{"compound": "ecandrewsite (ZnTiO3)", "system": "free holes", "method": "PBEsol on HSE06 bands", "remark": "Along at least one direction, the mobility isn't converged; The power factor isn't converged with the carriers' mesh of wavevectors", "effective density of states N_eff at 300 K [×10¹⁹ per cm³]": 35, "calculated Seebeck coefficient S at 300 K and 1 × 10¹⁸ cm⁻³ [uV/K]": 670, "calculated maximum power factor S²σ at T = 300 K [μW/(cm K²)]": 18, "high-frequency dielectric constant": 4.90, "εs": 25.9, "maximum phonon energy [meV]": 98}